Computed values

Ru4Rh3Pt2 [C2/m] by DFT-r2SCAN → CIELAB lightness L* 91, a* coordinate in CIELAB color space 0.00, CIE b* 1, C* (CIELAB color) 2
Y2CoGa [Amm2] by DFT-r2SCAN → CIELAB lightness L* 79, a* coordinate in CIELAB color space 1, CIE b* 6, C* (CIELAB color) 6
Ca4RhAg [C2/c] by DFT-r2SCAN → CIELAB lightness L* 81, a* coordinate in CIELAB color space -1, CIE b* 10, C* (CIELAB color) 10
MnRh<sub>2</sub>Sc [P4/mmm] by DFT-r2SCAN → CIELAB lightness L* 75, a* coordinate in CIELAB color space 3, CIE b* 4, C* (CIELAB color) 5
GaRh<sub>3</sub>Y<sub>4</sub> [Pmm2] by DFT-r2SCAN → CIELAB lightness L* 79, a* coordinate in CIELAB color space 0.00, CIE b* 4, C* (CIELAB color) 4
CuNiRhZr [Pmmm] by DFT-r2SCAN → CIELAB lightness L* 84, a* coordinate in CIELAB color space -1, CIE b* 1, C* (CIELAB color) 1
CuGeY [P6<sub>3</sub>/mmc] by DFT-r2SCAN → CIELAB lightness L* 76, a* coordinate in CIELAB color space 6, CIE b* 16, C* (CIELAB color) 16
Ir<sub>6</sub>Mg<sub>5</sub>Nb [Immm] by DFT-r2SCAN → CIELAB lightness L* 78, a* coordinate in CIELAB color space 0.00, CIE b* 2, C* (CIELAB color) 2
Mg7Bi [P-6m2] by DFT-r2SCAN → CIELAB lightness L* 93, a* coordinate in CIELAB color space -1, CIE b* 0.00, C* (CIELAB color) 1
Sc<sub>5</sub>SnTe<sub>5</sub> [C2/m] by r²SCAN+rVV10 → CIELAB lightness L* 68, a* coordinate in CIELAB color space -1, CIE b* -1, C* (CIELAB color) 2
L10 IrMn by DFT-r2SCAN → CIELAB lightness L* 84, a* coordinate in CIELAB color space -1, CIE b* -4, C* (CIELAB color) 5
Mo<sub>5</sub>W [Cmmm] by DFT-r2SCAN → CIELAB lightness L* 81, a* coordinate in CIELAB color space 1, CIE b* -1, C* (CIELAB color) 1
KGa [Pnma] by DFT-r2SCAN → CIELAB lightness L* 69, a* coordinate in CIELAB color space -5, CIE b* -3, C* (CIELAB color) 6
GeLaMg [P4/nmm] by DFT-r2SCAN → CIELAB lightness L* 77, a* coordinate in CIELAB color space 2, CIE b* -2, C* (CIELAB color) 3
Ca2LaPt2 [P21/m] by DFT-r2SCAN → CIELAB lightness L* 73, a* coordinate in CIELAB color space -1, CIE b* 12, C* (CIELAB color) 12
Al<sub>4</sub>Si<sub>6</sub>Y<sub>3</sub> [P-3m1] by DFT-r2SCAN → CIELAB lightness L* 74, a* coordinate in CIELAB color space 0.00, CIE b* -1, C* (CIELAB color) 1
Ca2MgAg4Al3 [P-4m2] by DFT-r2SCAN → CIELAB lightness L* 90, a* coordinate in CIELAB color space -3, CIE b* 10, C* (CIELAB color) 10
V2C [Pnma] by DFT-r2SCAN → CIELAB lightness L* 80, a* coordinate in CIELAB color space 0.00, CIE b* 1, C* (CIELAB color) 1
Fe<sub>2</sub>Ga<sub>9</sub>Sr [P6/mmm] by DFT-r2SCAN → CIELAB lightness L* 83, a* coordinate in CIELAB color space -2, CIE b* 2, C* (CIELAB color) 3
Ga<sub>6</sub>LaMg<sub>2</sub> [Immm] by DFT-r2SCAN → CIELAB lightness L* 83, a* coordinate in CIELAB color space -1, CIE b* 2, C* (CIELAB color) 2
RhRuY<sub>2</sub> [Fm-3m] by DFT-r2SCAN → CIELAB lightness L* 71, a* coordinate in CIELAB color space 5, CIE b* 7, C* (CIELAB color) 8
PbPt<sub>2</sub>Yb<sub>2</sub> [P4/mbm] by DFT-r2SCAN → CIELAB lightness L* 79, a* coordinate in CIELAB color space 2, CIE b* -1, C* (CIELAB color) 2
MgSc6Te8 [Fm-3m] by r²SCAN+rVV10 → CIELAB lightness L* 62, a* coordinate in CIELAB color space -3, CIE b* -11, C* (CIELAB color) 11
Mg<sub>5</sub>Ni<sub>4</sub>Sc<sub>9</sub> [P4/mmm] by DFT-r2SCAN → CIELAB lightness L* 76, a* coordinate in CIELAB color space -1, CIE b* -2, C* (CIELAB color) 2